Simulation summary

formula, space group, method, cell volume V [Å³], number of formula units Z
CdLi3NaGe2TeSe6, Cc, r2SCAN+rVV10, 1452, 4